DFT-r2SCAN predicts that Ba$_{3}$Sc$_{2}$WO$_{9}$ (P$\bar{3}$m1, trigonal) has a cell volume of 210.0 Å³ and a number of formula units Z of 1.
optB88-vdW gives Ba2In2Se5 (Pbca) a cell volume (72 atoms) of 2252 Å³.